Cs4Os2O3Br9 (I4/mmm, no. 139) was studied in r2SCAN+rVV10 (remark: the magnetic order is undecided), where its magnetic moment equals 1.00 μB/formula unit. ErPtBi (F-43m, no. 216) was studied in LDA (remark: another spin order may be lower), where its net moment per formula unit equals 2.80 μB. TaMo3Se6Te2 (P3m1) was studied in LDA, where its total spin moment per formula unit equals 0.00 μB. Within LDA (VWN), GdIn2 (P6/mmm) (remark: another spin order may be lower) is found to have a total magnetic moment of 7.12 μB per formula unit. InSnF3 (Pnma, no. 62) was studied in optB86b-vdW, where its net magnetisation equals 0.00 μB per formula unit. Rb2Sn2O3 (R-3m, no. 166) was studied in r2SCAN, where its total magnetic moment equals 0.00 μB per formula unit. Within LDA, hexagonal ErSi2 (remark: not the ground state) is found to have a magnetic moment of 2.14 μB/formula unit. SbOF (P2_1/m, no. 11) was studied in r2SCAN+rVV10, where its total magnetic moment equals 0.00 μB per formula unit. Within HSEsol, Ag2CdSnTe2Se2 (Fmm2, no. 42) is found to have a magnetic moment of 0.00 μB/formula unit. Within r2SCAN+rVV10, Ca2Mn4As3P (P4mm, no. 99) is found to have a net magnetic moment of 0.00 μB per formula unit. Within vdW-DF, PdCo2Ni (P2_1/m, no. 11) (remark: another spin order may be lower) is found to have a total spin moment of 4.32 μB/formula unit. Mn2RuGa3 (P4/mmm) was studied in LDA (VWN), where its magnetic moment per formula unit equals 0.01 μB. NaSbO2(OH)2 (P2_1/c, no. 14) was studied in r2SCAN+rVV10, where its magnetic moment equals 0.00 μB/formula unit. Within r2SCAN, Fe2Ni9Al (P4/mmm) is found to have a net magnetic moment of 11.61 μB/formula unit. Within r2SCAN+U+rVV10, HgInVI6 (P312, no. 149) is found to have a total magnetic moment per formula unit of 0.00 μB. Within r2SCAN+rVV10, CsBaI3 (Cmcm, no. 63) is found to have a net moment of 0.00 μB/formula unit.